First-principles data

Task: estimate the r2SCAN result for Ac₂CoO₆V in C2/m (species: H2O O2).
Answer: energy released on H₂O uptake 1.40 eV per molecule, relative mass taken up as H₂O in the first step 1.4 %, energy released on O₂ uptake 4.90 eV per molecule and relative mass taken up as O₂ in the first step 2.4 %

Q: What does r2SCAN+D4 give for Cl₄Te₃Zr₂ in Cm (species: H2O)?
A: The energy released on H₂O uptake is 1.65 eV per molecule and the relative mass taken up as H₂O in the first step is 2.0 %.